Simulation summary

We ran r2SCAN on Pd<sub>2</sub>YGe<sub>2</sub> (I4/mmm) and found that its ⟨q<sub>Bader</sub>⟩(Y) is 1.78 e, its ⟨q<sub>Bader</sub>⟩(Pd) is -0.63 e and its ⟨q<sub>Bader</sub>⟩(Ge) is -0.25 e.
We ran PBEsol on Nb<sub>2</sub>Ca<sub>4</sub>O<sub>9</sub> (P6<sub>3</sub>/m) and found that its Debye temperature Θ<sub>D</sub> from the average sound velocity is 491.2 K.